Task: estimate the r²SCAN+U result for MgMnO3 [Pnma] (temp. 600 K).
Answer: wavenumber below which vibrational modes carry 50% of the heat current 95 cm⁻¹ and wavenumber below which vibrational modes carry 90% of the heat current 380 cm⁻¹